DFT results

compound & symmetry & functional & largest atomic moment [μB] & magnetisation [T] & lead of parallel spins over the best other order [meV per magnetic atom] \\
\hline
Ba2NiSbO6 & R-3m & r2SCAN & 1.67 & 0.00 & -15 \\